Computed values

Bi₂TlCl₇ in P-1 was studied in r2SCAN+rVV10, where its phonon free energy at 50 K equals 21 meV atom⁻¹, its phonon free energy at 100 K equals 13 meV atom⁻¹, its phonon free energy at 200 K equals -16 meV atom⁻¹, its phonon free energy at 298 K equals -56 meV atom⁻¹, its phonon free energy at 600 K equals -224 meV atom⁻¹ and its phonon free energy at 1000 K equals -507 meV atom⁻¹. KZnMoF6 in Imma was studied in r2SCAN+U shifted to the HSE06 gap, where its long-wavelength limit of the optical refractive index n∞ equals 1.48, its optical permittivity ε_opt equals 2.20, its RI at 589 nm equals 1.49, its long-wavelength Δn equals 0.021, its refractive-index anisotropy at 589 nm equals 0.021 and its Abbe number Vd equals 55. SnHPO₃ in Cc was studied in r2SCAN and r2SCAN+rVV10, where its largest linear electro-optic coefficient equals 6.81 pm/V, its largest product of the cubed refractive index and the Pockels coefficient equals 41.9 pm/V and its maximum n³r/ε with ε along the applied field equals 4.36 pm/V. GaRh₂Mg₃Y₃ in P-62m was studied in r²SCAN, where its Y 4d contribution to N(EF) in states per eV per Y atom equals 0.80, its Rh 4d contribution to N(EF) in states per eV per Rh atom equals 0.30, its Ga 4s contribution to N(EF) in states per eV per Ga atom equals 0.017 and its Ga 4p contribution to N(EF) in states per eV per Ga atom equals 0.76. Within r²SCAN, Al₂PtZr₂ in P4/mbm is found to have a zirconium 4d occupation number per atom of 3.1, a Zr 4d-band center vs. EF (occupied states) of -1.77 eV, a platinum 5d occupation number per atom of 8.9, a Pt 5d-band center vs. EF (occupied states) of -3.68 eV, an aluminum 3p occupation number per atom of 2.3 and an Al 3p-band center vs. EF (occupied states) of -2.75 eV. Within r2SCAN+rVV10, Pu₂MgK₂Se₆ in C2/m is found to have an effective density of states for holes at T = 300 K of 8.1e+19 cm⁻³, an E(VB) − E(VB−1) in the spin channel of the valence-band maximum of 0.21 eV and an energy separation between the spin-up and spin-down valence-band maxima of 0.49 eV. Rh₃LuB₂ in P6/mmm was studied in r²SCAN, where its CIELAB lightness L* equals 78, its redness (a*) equals 0.00, its CIELAB b* equals 6 and its C*ab equals 6. Bi₂Sc₆SbTe₃ in C2/m (-3% biaxial strain in the (001) plane) was studied in DFT-LDA, where its D(E) averaged from about 0.4 eV below to about 0.4 eV above EF equals 0.552 states/eV per atom. Within r²SCAN, Pd₈Y₂Si₃As₂ in Cmce is found to have a shear modulus of 46 GPa and a Young's modulus (Y) of 125 GPa. KP2Po in P21/m was studied in r2SCAN+rVV10, where its energy above hull (E_hull) equals 2 meV atom⁻¹, its cohesive energy Ec equals 3.08 eV per atom, its calculated density equals 4.40 g cm⁻³ and its heat of formation with spin-orbit effects included equals -0.442 eV per atom. Ni6Al2B in Fm-3m was studied in r²SCAN, where its real dielectric function ε1(633 nm) equals -10 and its ε″(633 nm) equals 17. Within HSE, TiIn₂ZnO₆ in R3 is found to have a calculated minimum vertical gap between the valence and conduction bands of 4.20 eV and a calculated Eg (with SOC) of 4.00 eV.